First-principles data

1. RuCr2MnO8 in No. 65: r²SCAN+U convex hull distance ΔE_hull 17 meV/atom, total density of states (TDOS) at EF 0.33 per eV per atom, γ_band 9.4 mJ/(mol K²), density 5.49 g cm⁻³
2. CuCoHf2 in No. 123: r²SCAN convex hull distance ΔE_hull 49 meV/atom, cohesion energy 5.58 eV/atom, total density of states (TDOS) at EF 0.61 per eV per atom, γ_band 5.76 mJ/(mol K²), density 12.18 g cm⁻³, formation energy with SOC -0.252 eV/atom
3. T′-Nd2CuO4 in I4/mmm: r²SCAN entropy of lattice vibrations at 50 K 11.2 J/(mol K), entropy of lattice vibrations at 100 K 42.0 J/(mol K), entropy of lattice vibrations at 200 K 107.1 J/(mol K), entropy of lattice vibrations at 298 K 161.0 J/(mol K), entropy of lattice vibrations at 600 K 270.9 J/(mol K), entropy of lattice vibrations at 1000 K 357.7 J/(mol K)
4. Sn3Mg in No. 139: r²SCAN convex hull distance ΔE_hull 195 meV/atom, cohesion energy 2.78 eV/atom, total density of states (TDOS) at EF 0.49 per eV per atom, γ_band 4.60 mJ/(mol K²), density 6.19 g cm⁻³, formation energy with SOC 0.101 eV/atom
5. MnCu3LiS4 in No. 215: r²SCAN convex hull distance ΔE_hull 33 meV/atom, cohesion energy 3.79 eV/atom, total density of states (TDOS) at EF 0.43 per eV per atom, γ_band 9.09 mJ/(mol K²), density 3.95 g cm⁻³
6. Pt3PdSrB in No. 191: r²SCAN convex hull distance ΔE_hull 0.0 meV/atom, cohesion energy 5.57 eV/atom, total density of states (TDOS) at EF 0.38 per eV per atom, γ_band 5.46 mJ/(mol K²), density 13.09 g cm⁻³, formation energy with SOC -0.688 eV/atom
7. Al2Mn5B2 in No. 64: r²SCAN convex hull distance ΔE_hull 108 meV/atom, cohesion energy 4.22 eV/atom, total density of states (TDOS) at EF 0.38 per eV per atom, γ_band 8.01 mJ/(mol K²), density 5.67 g cm⁻³
8. L12 PtNi3 in Pm-3m, (111) surface, 8.3 Å film: PBEsol+DMFT linear specific heat coefficient γ 80.56 mJ/(mol K²)
9. Mg6Zn2Sn in Immm: r²SCAN convex hull distance ΔE_hull 73 meV/atom, cohesion energy 1.90 eV/atom, total density of states (TDOS) at EF 0.36 per eV per atom, γ_band 7.65 mJ/(mol K²), density 3.48 g cm⁻³, formation energy with SOC -0.069 eV/atom
10. Ti2CaO4 in No. 63, biaxial ε∥ = -0.5%, (001) plane: PBEsol+DMFT linear specific heat coefficient γ 10.465 mJ/(mol K²)
11. La2Fe3Ni in R-3m: r²SCAN convex hull distance ΔE_hull 238 meV/atom, cohesion energy 4.29 eV/atom, total density of states (TDOS) at EF 1.11 per eV per atom, γ_band 15.66 mJ/(mol K²), density 7.84 g cm⁻³
12. Pt4Co3V2 in No. 12: r²SCAN convex hull distance ΔE_hull 56 meV/atom, cohesion energy 5.49 eV/atom, total density of states (TDOS) at EF 0.78 per eV per atom, γ_band 16.65 mJ/(mol K²), density 14.59 g cm⁻³, formation energy with SOC -0.348 eV/atom
13. AlBaH5 in No. 33: r²SCAN entropy of lattice vibrations at 50 K 11.9 J/(mol K), entropy of lattice vibrations at 100 K 30.8 J/(mol K), entropy of lattice vibrations at 200 K 63.0 J/(mol K), entropy of lattice vibrations at 298 K 89.6 J/(mol K), entropy of lattice vibrations at 600 K 161.7 J/(mol K), entropy of lattice vibrations at 1000 K 233.8 J/(mol K)
14. Ni15Mn4Sb in No. 123: r²SCAN convex hull distance ΔE_hull 10 meV/atom, cohesion energy 4.44 eV/atom, total density of states (TDOS) at EF 0.48 per eV per atom, γ_band 22.6 mJ/(mol K²), density 8.84 g cm⁻³, formation energy with SOC -0.177 eV/atom
15. Ti2Nb2Rh in I4/mmm: r²SCAN convex hull distance ΔE_hull 35 meV/atom, cohesion energy 5.90 eV/atom, total density of states (TDOS) at EF 0.89 per eV per atom, γ_band 10.50 mJ/(mol K²), density 7.83 g cm⁻³
16. PtAu5Zn8 in I-4: r²SCAN convex hull distance ΔE_hull 82 meV/atom, cohesion energy 2.68 eV/atom, total density of states (TDOS) at EF 0.29 per eV per atom, γ_band 9.5 mJ/(mol K²), density 12.44 g cm⁻³, formation energy with SOC -0.206 eV/atom
17. CoScC2 in No. 38: GGA-PBEsol lowest optical-branch frequency at the BZ center (negative for an imaginary mode) 224.3 cm⁻¹, direction-averaged CLTE at 300 K 7.320 10⁻⁶/K, average Grüneisen parameter at 300 K 1.317, constant-pressure heat capacity (Cp) at 300 K 73.32 J/(mol K), S(298.15 K) 68.36 J/(mol K)
18. Ga2Pt3Pd3 in No. 47: r²SCAN convex hull distance ΔE_hull 41 meV/atom, cohesion energy 4.83 eV/atom, total density of states (TDOS) at EF 0.87 per eV per atom, γ_band 16.40 mJ/(mol K²), density 14.66 g cm⁻³, formation energy with SOC -0.442 eV/atom
19. Sc6As2Te3Se in No. 12: r²SCAN convex hull distance ΔE_hull 39 meV/atom, cohesion energy 4.80 eV/atom, total density of states (TDOS) at EF 0.48 per eV per atom, γ_band 13.4 mJ/(mol K²), density 5.32 g cm⁻³, formation energy with SOC -1.525 eV/atom
20. PdPtAl2 in Fm-3m: r²SCAN convex hull distance ΔE_hull 59 meV/atom, cohesion energy 5.22 eV/atom, total density of states (TDOS) at EF 0.30 per eV per atom, γ_band 2.84 mJ/(mol K²), density 10.33 g cm⁻³, formation energy with SOC -0.958 eV/atom
21. AlPtTi in No. 189: r²SCAN convex hull distance ΔE_hull 21 meV/atom, cohesion energy 5.62 eV/atom, total density of states (TDOS) at EF 0.36 per eV per atom, γ_band 2.52 mJ/(mol K²), density 9.41 g cm⁻³, formation energy with SOC -0.972 eV/atom
22. Zr2Sb in Pnma: r²SCAN convex hull distance ΔE_hull 6 meV/atom, cohesion energy 5.38 eV/atom, total density of states (TDOS) at EF 0.73 per eV per atom, γ_band 5.13 mJ/(mol K²), density 7.40 g cm⁻³, formation energy with SOC -0.739 eV/atom
23. Pt5RhSc4 in No. 12: r²SCAN convex hull distance ΔE_hull 25 meV/atom, cohesion energy 6.18 eV/atom, total density of states (TDOS) at EF 0.38 per eV per atom, γ_band 8.9 mJ/(mol K²), density 12.54 g cm⁻³, formation energy with SOC -1.158 eV/atom
24. A15 GaMo3: r²SCAN entropy of lattice vibrations at 50 K 5.2 J/(mol K), entropy of lattice vibrations at 100 K 28.4 J/(mol K), entropy of lattice vibrations at 200 K 77.2 J/(mol K), entropy of lattice vibrations at 298 K 112.4 J/(mol K), entropy of lattice vibrations at 600 K 179.2 J/(mol K), entropy of lattice vibrations at 1000 K 229.6 J/(mol K)